Calculated properties

MACE-MPA-0 (machine-learned potential) gives Li2CO3 (C2/m) a cell volume V (Z = 4) of 228.5 Å³ and a volume per atom of 9.519 Å³. DFT (r2SCAN) predicts that TaAsP (P2/c, #13) has a conventional cell volume of 408.4 Å³ and a number of atoms in the cell of 24. DFT (r2SCAN) gives CaBiRuO6 (P-31c) a cell volume (18 atoms) of 246.4 Å³. PET-OMat-S (machine-learned potential) gives Zn2STe (P-4m2, #115) a unit-cell volume of 98.73 Å³ and a number of formula units Z of 1. PET-OMAD-S (machine-learned potential) gives MgSnSSe (R3m, #160) a volume of the unit cell (hexagonal axes, Z = 3) of 264.9 Å³. SevenNet-0+D3(BJ) (machine-learned potential) predicts that ordered MoS1.5Te0.5 (Imm2, #44) has a conventional cell volume of 467.1 Å³, a number of atoms in the cell of 24 and a volume per atom of 19.46 Å³. r2SCAN+rVV10 gives SrCa2LaNi (P4/mmm, #123) a cell volume of 179.6 Å³, a number of formula units Z of 1 and a volume per atom of 35.92 Å³. B1WC gives CdHgTe2 (P3m1) a unit cell volume of 136.0 Å³, a number of formula units Z of 1 and a volume per atom of 34.01 Å³. PBE+D3(BJ) gives PVSe4 (P-6m2, #187) a volume of the unit cell (6 atoms) of 119.6 Å³. r2SCAN+rVV10 gives CuInSn2SiN4 (Cc) a unit-cell volume (36 atoms) of 540.0 Å³. DFT-PBEsol predicts that CuLaC2O6 (R-3, #148) has a unit cell volume (hexagonal axes) of 351.4 Å³ and a number of atoms in the cell of 30. DFT (r2SCAN) gives TiVCN (R3m, #160) a volume of the unit cell (hexagonal axes) of 111.6 Å³, a number of formula units Z of 3 and a volume per atom of 9.300 Å³.